First-principles data

Within r²SCAN, LaNbO₄ [P2/c] is found to have a root mean square displacement (RMSD) of O along the crystallographic a axis at 298 K of 0.084 angstrom, a root mean square displacement (RMSD) of O along the crystallographic b axis at 298 K of 0.086 angstrom and a √⟨u_c²⟩ of O at 298 K of 0.087 angstrom.